First-principles data

Q: What does GGA-PBE give for hafnium cobalt germanide (HfCo6Ge6) in P6/mmm?
A: The cell volume V is 172.4 Å³, the number of atoms in the cell is 13 and the volume per atom is 13.26 Å³.

Q: What does r²SCAN+U+rVV10 give for FePoBr6 in P-1?
A: The cell volume V is 255.8 Å³ and the number of formula units Z is 1.

Q: What does r²SCAN give for CsIF6 in Fm-3m?
A: The cell volume V (32 atoms) is 1003 Å³.

Task: estimate the r²SCAN result for EuPd2PtP in P4/nmm.
Answer: cell volume V 181.8 Å³ and number of atoms in the cell 10

Q: What does GGA-PBEsol give for CsInCl4 in P42/nmc?
A: The cell volume V (Z = 2) is 447.0 Å³.

Q: What does r²SCAN give for KAg intermetallic in Pm-3m?
A: The cell volume V (Z = 1) is 66.22 Å³.

Task: estimate the r²SCAN+D3(BJ) result for lead iodide (PbI4) in P-43m.
Answer: cell volume V (Z = 1) 224.4 Å³ and volume per atom 44.88 Å³

Q: What does GGA-PBE give for scandium tin boride (Sc7Sn2B10) in P-6m2?
A: The cell volume V (Z = 1) is 240.5 Å³.

Task: estimate the r²SCAN+D3(BJ) result for HgGaBr4 in P-1.
Answer: cell volume V 375.8 Å³, number of atoms in the cell 12 and volume per atom 31.31 Å³

Task: estimate the MACE-MPA-0+D3(BJ) (machine-learned potential) result for tantalum niobium cobalt germanide (Ta3NbCo4Ge4) in P-43m.
Answer: cell volume V 183.4 Å³ and number of formula units Z 1

Q: What does optB88-vdW give for Sn8STe7 in Pmmm?
A: The cell volume V is 524.7 Å³ and the number of formula units Z is 1.

Task: estimate the HSE06+D3 result for SiAsS in P2/m.
Answer: cell volume V (Z = 2) 134.3 Å³ and volume per atom 22.38 Å³

Task: estimate the r²SCAN result for ZnIn4As4Te in I-4.
Answer: cell volume V (20 atoms) 569.8 Å³ and volume per atom 28.49 Å³

Q: What does SevenNet-l3i5 (machine-learned potential) give for Cs2Pb2F3Br3 in Pmm2?
A: The cell volume V is 344.5 Å³ and the number of atoms in the cell is 10.

Q: What does r²SCAN+rVV10 give for ilmenite-type LiTaO3?
A: The cell volume V (hexagonal axes) is 330.0 Å³, the number of formula units Z is 6 and the volume per atom is 11.00 Å³.

Q: What does r²SCAN+rVV10 give for C21H21OP in R3?
A: The cell volume V (hexagonal axes, 132 atoms) is 1242 Å³.